DFT results

At the r2SCAN+SOC level, niobium replacing platinum in L12 Pt3Ag (1 in 24) shows a substitution energy E_sub of -2.03 eV.
According to r2SCAN+rVV10, K4La3ScTe8 (space group R-3m, no. 166) has a nearest-neighbour Sc–Te distance of 3.02 angstrom, a nearest-neighbour La–Te distance of 3.21 angstrom and a nearest-neighbour K–Te distance of 3.46 angstrom.
At the r2SCAN level, Mg7InSn2 (space group I4/mmm, no. 139) shows a volume per atom of 24.4 Å³ per atom.
According to r2SCAN+rVV10, Ba2SrBi2 (space group Cmc21) has an RMS atomic displacement (Ba, a axis, 298 K) of 0.136 angstrom, an rms displacement of Ba along the b axis at 298 K of 0.156 angstrom, a u_rms of Ba along c at 298 K of 0.183 angstrom, an RMS atomic displacement (Sr, a axis, 298 K) of 0.121 angstrom, an rms displacement of Sr along the b axis at 298 K of 0.132 angstrom and a u_rms of Sr along c at 298 K of 0.168 angstrom.
According to r2SCAN+rVV10, CsGeTaSe5 (space group P-1, no. 2) has a number of 4p electrons per selenium atom in filled states of 4.5 and an occupied Se 4p band centre relative to the VBM of -2.15 eV.
According to r2SCAN, TiTaMn2 (space group P4/mmm, no. 123) has an E_f of -0.12 eV per atom.
At the r2SCAN+rVV10 level, Li(100) on top of Dy(10-10) shows a work of separation (WoS) of 1.30 J/m2, a minimum interfacial distance of 3.10 angstrom and a Φ(film) − Φ(substrate) of -0.423 eV.
According to HSE06, thulium hafnate (Tm2Hf2O7) (space group Ama2, no. 40) has a high-frequency dielectric constant of 3.96, a lowest optical phonon frequency at Γ of 58 1/cm and a highest zone-centre phonon wavenumber with the longitudinal-optical (LO) correction of 833 1/cm.
At the r2SCAN level, Pd4Cu3Ag2 (space group C2/m, no. 12) shows a volume per atom of 14.3 Å³ per atom.
At the r2SCAN+rVV10 level, SrInAs (space group Pnma, no. 62) shows an electric field gradient Vzz at Sr of 3.43 ×10²¹ V/m², a Sr-site field-gradient asymmetry parameter of 0.09, a Sr quadrupolar coupling magnitude of 25.3 MHz, a highest nuclear quadrupole resonance frequency of strontium of 4.21 MHz, an electric field gradient Vzz at In of 12.0 ×10²¹ V/m² and an In-site field-gradient asymmetry parameter of 0.56.
At the mBEEF level, a neutral gallium interstitial in Y10Ga3Sb3 (space group P-62m, no. 189) (32-atom cell, from the pure elements) (remark: doubtful: it includes the strain energy of another functional's geometry) shows a formation enthalpy of -0.20 eV.
At the r2SCAN level, AgScS2 (space group P3m1, no. 156) shows a computed band gap of 1.83 eV.